Simulation summary

- AlGe$_3$MoN$_5$ in P1: DFT (r2SCAN) unit cell volume 999.2 Å³, number of atoms in the cell 80
- Ag$_3$TaSe$_4$ in P$\bar{4}$3m: r2SCAN+rVV10 unit cell volume 232.8 Å³, number of atoms in the cell 8, volume per atom 29.10 Å³